First-principles data

| Crystal | Symmetry | Functional | Result |
|---|---|---|---|
| RbGdSe$_2$ | R-3m | PBE | volume of the unit cell (hexagonal axes, Z = 3) 382.7 Å³ |
| La$_2$Hf$_2$O$_7$ | P2$_1$ | PBEsol | volume of the unit cell (44 atoms) 615.8 Å³ |
| Na2W4O13 | P-1 | r2SCAN | volume of the unit cell 551.4 Å³; number of atoms in the cell 38 |
| Rb10Cu2Cd3Sn3Sb2 | Cmcm | r2SCAN | volume of the unit cell 3174 Å³; number of formula units Z 4 |
| simple cubic Sn | - | vdW-DF-cx | volume of the unit cell (1 atom) 28.91 Å³ |
| Bi$_2$ZnO$_4$ | C2/m | r2SCAN+rVV10 | volume of the unit cell (Z = 2) 205.9 Å³ |
| Ti$_3$Pb | P6$_3$/mmc | PBE | volume of the unit cell (Z = 2) 150.8 Å³ |
| chalcopyrite CuGaTe$_2$ | - | PET-OMAD-S (machine-learned potential) | volume of the unit cell 430.8 Å³; number of formula units Z 4; volume per atom 26.92 Å³ |